Calculations on the (010) surface of NO2SmTi (Pc) with the study of adsorption in HSE06 (starting from r²SCAN's structures) yield an energy of adsorption of CO from the Heyd–Scuseria–Ernzerhof (HSE06) functional of -0.32 eV.